Calculated properties

Within r2SCAN, CaIr2In5 in Immm is found to have a PDOS(E_F) of calcium 3d orbitals per eV per atom of Ca of 0.23, a PDOS(E_F) of iridium 5d orbitals per eV per atom of Ir of 0.53, a PDOS(E_F) of indium 5s orbitals per eV per atom of In of 0.042 and a PDOS(E_F) of indium 5p orbitals per eV per atom of In of 0.31.
EuPd3B in Pm-3m was studied in r2SCAN, where its PDOS(E_F) of europium 5d orbitals per eV per atom of Eu equals 0.34, its PDOS(E_F) of europium 4f orbitals per eV per atom of Eu equals 1.63, its PDOS(E_F) of palladium 4d orbitals per eV per atom of Pd equals 0.46 and its PDOS(E_F) of boron 2p orbitals per eV per atom of B equals 1.04.
Within r2SCAN, Rh6InGa5 in Cmmm is found to have a PDOS(E_F) of rhodium 4d orbitals per eV per atom of Rh of 0.48, a PDOS(E_F) of indium 5s orbitals per eV per atom of In of 0.036, a PDOS(E_F) of indium 5p orbitals per eV per atom of In of 0.16, a PDOS(E_F) of gallium 4s orbitals per eV per atom of Ga of 0.047 and a PDOS(E_F) of gallium 4p orbitals per eV per atom of Ga of 0.18.
Mn3Pd6Zn in P-1 was studied in r2SCAN, where its PDOS(E_F) of manganese 3d orbitals per eV per atom of Mn equals 0.20, its PDOS(E_F) of palladium 4d orbitals per eV per atom of Pd equals 0.19 and its PDOS(E_F) of zinc 3d orbitals per eV per atom of Zn equals 0.006.
Ni2PdSn in Fm-3m was studied in r2SCAN, where its PDOS(E_F) of nickel 3d orbitals per eV per atom of Ni equals 0.66, its PDOS(E_F) of palladium 4d orbitals per eV per atom of Pd equals 0.30, its PDOS(E_F) of tin 5s orbitals per eV per atom of Sn equals 0.049 and its PDOS(E_F) of tin 5p orbitals per eV per atom of Sn equals 0.34.
Within r2SCAN, Y2FeAgC in P4/mmm is found to have a PDOS(E_F) of yttrium 4d orbitals per eV per atom of Y of 0.49, a PDOS(E_F) of iron 3d orbitals per eV per atom of Fe of 0.36, a PDOS(E_F) of silver 4d orbitals per eV per atom of Ag of 0.040 and a PDOS(E_F) of carbon 2p orbitals per eV per atom of C of 0.060.
Within r2SCAN, Ni2Ga in C2/m is found to have a PDOS(E_F) of nickel 3d orbitals per eV per atom of Ni of 0.52, a PDOS(E_F) of gallium 4s orbitals per eV per atom of Ga of 0.035 and a PDOS(E_F) of gallium 4p orbitals per eV per atom of Ga of 0.19.
LaNi3Cu in Imma was studied in r2SCAN, where its PDOS(E_F) of lanthanum 5d orbitals per eV per atom of La equals 0.26, its PDOS(E_F) of lanthanum 4f orbitals per eV per atom of La equals 0.041, its PDOS(E_F) of nickel 3d orbitals per eV per atom of Ni equals 0.66 and its PDOS(E_F) of copper 3d orbitals per eV per atom of Cu equals 0.14.
Ca3IrAg in Fmmm was studied in r2SCAN, where its PDOS(E_F) of calcium 3d orbitals per eV per atom of Ca equals 0.34, its PDOS(E_F) of iridium 5d orbitals per eV per atom of Ir equals 0.19 and its PDOS(E_F) of silver 4d orbitals per eV per atom of Ag equals 0.024.
Within r2SCAN, Ca3Ir3Si8 in F-43m is found to have a PDOS(E_F) of calcium 3d orbitals per eV per atom of Ca of 0.24, a PDOS(E_F) of iridium 5d orbitals per eV per atom of Ir of 0.22 and a PDOS(E_F) of silicon 3p orbitals per eV per atom of Si of 0.26.
Y3CoGe7 in Amm2 was studied in r2SCAN, where its PDOS(E_F) of yttrium 4d orbitals per eV per atom of Y equals 0.33, its PDOS(E_F) of cobalt 3d orbitals per eV per atom of Co equals 0.54, its PDOS(E_F) of germanium 4s orbitals per eV per atom of Ge equals 0.044 and its PDOS(E_F) of germanium 4p orbitals per eV per atom of Ge equals 0.22.
Within r2SCAN, YMgPt2Al2 in P-3m1 is found to have a PDOS(E_F) of yttrium 4d orbitals per eV per atom of Y of 0.76, a PDOS(E_F) of platinum 5d orbitals per eV per atom of Pt of 0.21 and a PDOS(E_F) of aluminum 3p orbitals per eV per atom of Al of 0.55.
LaCuZn3 in P6_3/mmc was studied in r2SCAN, where its PDOS(E_F) of lanthanum 5d orbitals per eV per atom of La equals 1.12, its PDOS(E_F) of lanthanum 4f orbitals per eV per atom of La equals 0.095, its PDOS(E_F) of copper 3d orbitals per eV per atom of Cu equals 0.093 and its PDOS(E_F) of zinc 3d orbitals per eV per atom of Zn equals 0.009.
ZrTiSb in P4/nmm was studied in r2SCAN, where its PDOS(E_F) of zirconium 4d orbitals per eV per atom of Zr equals 0.68, its PDOS(E_F) of titanium 3d orbitals per eV per atom of Ti equals 0.85, its PDOS(E_F) of antimony 5s orbitals per eV per atom of Sb equals 0.005 and its PDOS(E_F) of antimony 5p orbitals per eV per atom of Sb equals 0.042.
Within r2SCAN, RhGa2Sn in Cmcm is found to have a PDOS(E_F) of rhodium 4d orbitals per eV per atom of Rh of 0.26, a PDOS(E_F) of gallium 4s orbitals per eV per atom of Ga of 0.049, a PDOS(E_F) of gallium 4p orbitals per eV per atom of Ga of 0.24, a PDOS(E_F) of tin 5s orbitals per eV per atom of Sn of 0.076 and a PDOS(E_F) of tin 5p orbitals per eV per atom of Sn of 0.19.
Within r2SCAN, filled skutterudite SrRu4Sb12 is found to have a PDOS(E_F) of strontium 4d orbitals per eV per atom of Sr of 0.088, a PDOS(E_F) of ruthenium 4d orbitals per eV per atom of Ru of 0.71, a PDOS(E_F) of antimony 5s orbitals per eV per atom of Sb of 0.008 and a PDOS(E_F) of antimony 5p orbitals per eV per atom of Sb of 0.34.